First-principles data

| formula | symmetry | case | functional | result |
|---|---|---|---|---|
| ScNbSi2O8 | I-4m2 | at 600 K | r²SCAN | κ<sub>ph</sub> 7.7 W m-1 K-1; isotope-pure lattice thermal conductivity (LTC) 7.7 W m-1 K-1; polycrystalline lattice thermal conductivity (100 nm grain size) 6.1 W m-1 K-1; thermal diffusivity of the lattice 2.2 mm²/s; constant-volume heat capacity 3.49 MJ/(m³ K); heat-capacity-weighted anharmonic linewidth-to-frequency ratio in percent 2.2 |
| cubic Ni<sub>20</sub>Sc<sub>3</sub>P<sub>6</sub> | Fm-3m, #225 | - | isotropic Eliashberg theory in r2SCAN | r2SCAN-based critical temperature within the isotropic Migdal–Eliashberg formalism 0.0 K |